First-principles data

Task: estimate the DFT-HSE06 result for the F_O-V_O complex in tetragonal SnO.
Answer: transition level ε(+3/+1) measured from the VBM 0.19 eV and transition level ε(+3/+1) measured down from the CBM 0.42 eV

Q: What does r²SCAN+rVV10 give for VSBr in P21/m?
A: The conduction-band effective mass at 2° from the a axis is 2.8 m0, the effective mass of electrons along the crystallographic b axis is 2.8 m0 and the electron effective mass in a direction tilted 2 degrees from the perpendicular to the ab plane is 41 m0.

Task: estimate the DFT-r2SCAN result for a Be_Al center (site 1 of 4) in Al4 As4 Ga1 N1 in Cm, monoclinic (3.57% Be doping).
Answer: length of lattice vector a 12.70 Å, b lattice parameter 3.788 Å, c-axis lattice parameter 9.394 Å, avg. dopant–NN distance (4 neighbors) 2.260 Å and relative change in volume per atom -0.861 %

Task: estimate the PET-OMAD-S (machine-learned potential) result for Ga2 Se4 Te1 in I4/m, tetragonal.
Answer: shear modulus (VRH average) 22.96 GPa, Hill-averaged Young's modulus 52.17 GPa, elastic modulus C11 50.04 GPa, elastic modulus C12 -0.61 GPa, elastic modulus C13 11.64 GPa and elastic modulus C33 80.83 GPa

Task: estimate the r²SCAN+rVV10 with HSE06 band edges result for F on Te's site in Mg3CdTe4 in P-43m.
Answer: no-phonon line energy for hole trapping by the defect in charge state -1 1.55 eV, lattice reorganization energy λ (h⁺ capture, initial q = -1) 0.65 eV, average vibrational quantum for hole capture by a center of charge -1 19 meV, Huang–Rhys factor (lower bound) for hole capture in the -1 charge state 33.7, classical barrier for nonradiative hole capture in charge state -1 0.31 eV and Eem (radiative h⁺ capture, initial charge -1) 0.89 eV

Task: estimate the DFT-PBEsol result for Pt1 Rh3 in I4/mmm, tetragonal.
Answer: average DOS within approximately ±0.2 eV of the Fermi level 1.449 states/eV per atom, mean magnitude of the group velocity on the Fermi surface 4.290 10⁵ m/s, Drude plasma energy ħω_p averaged over directions 8.961 eV, in-plane Drude plasma frequency 9.137 eV, free-carrier plasma energy in the c direction 8.598 eV and bulk resistivity × MFP, directional mean 3.527 10⁻¹⁶ Ω m²

Task: estimate the DFT-r2SCAN result for a (201) slab of Mo1 Si1 in P213, cubic.
Answer: surface energy 2.4 J/m²

Task: estimate the DFT-r2SCAN result for Co5 La1 Zn7 in Imm2, orthorhombic.
Answer: ⟨q_Bader⟩(La) 1.45 e, ⟨q_Bader⟩(Co) -0.24 e and ⟨q_Bader⟩(Zn) -0.03 e

Task: estimate the r²SCAN+U shifted to the HSE06 gap result for Gd2Ni2O5 in P4/mmm.
Answer: calculated absorption onset relative to the band gap 0.78 eV, energy at which direct absorption first reaches 10 per micrometre 3.48 eV, α_dir(589 nm) 0.00 per μm and maximum theoretical PV efficiency for a 0.5-micrometer-thick absorber (direct absorption only) 5.2 %

Task: estimate the DFT-r2SCAN result for a Cu_Mn center in AlB2-type MnB2 (substitution level 1/8).
Answer: average DOS within approximately ±0.4 eV of the Fermi level 0.193 states/eV per atom, spin polarisation near the Fermi level 30.84 %, total magnetization of the cell 4.29 μ_B and maximum spin magnetic moment on a single atom 3.249 μ_B

Task: estimate the r²SCAN with HSE06 band edges result for a V_O center in O3 Sn1 Sr1 in Imma, orthorhombic (8g site at (0.25, 0.04, 0.25)) (remark: further charges may be stable; The perfect crystal gains by a distortion that a defect or a carrier set off in another calculation, so it is probably unstable at 0 K, and these numbers are for the undistorted form).
Answer: emission linewidth at room temperature for hole capture by the +1 charge state 0.63 eV

Task: estimate the r²SCAN shifted to the HSE06 gap result for Br1 O4 Y3 in Cmcm, orthorhombic.
Answer: a-axis refractive index at 589 nm 1.95, index of refraction for b-polarized light (589 nm) 1.94 and n (E ∥ c, λ = 589 nm) 1.94

Q: What does DFT-PBEsol give for Ag2 Pb1 S4 Sr1 in I-42m, tetragonal (-1.5% strain applied along the [100] axis) (remark: without LO-TO splitting)?
A: The highest-frequency Γ mode without LO–TO splitting is 326 cm⁻¹.

Q: What does DFT-r2SCAN give for K2NiF4-type Ca2GeO4?
A: The ε(0) is 21.

Task: estimate the DFT-r2SCAN result for ordered PbSe0.5Te0.5 in R3m, rhombohedral.
Answer: theoretical density 6.158 g/cm³, mean NN distance 2.939 Å, length of lattice vector a 4.308 Å, c-axis lattice parameter 62.51 Å and ⟨dNN⟩ (Pb site, 4-fold coordination) 3.116 Å

Task: estimate the PBE0 result for the La_Hf-La_Hf complex in ordered Hf0.5Zr0.5O2 in Pc, monoclinic (chemically ordered alloy) (remark: the host may rearrange around La_Hf–La_Hf(+2); La_Hf–La_Hf can rearrange into a lower defect; the host may rearrange around La_Hf(+1)).
Answer: association energy (energy released on pairing) for La_Hf⁺¹ + La_Hf⁺¹ ⇌ (La_Hf–La_Hf)⁺² 0.41 eV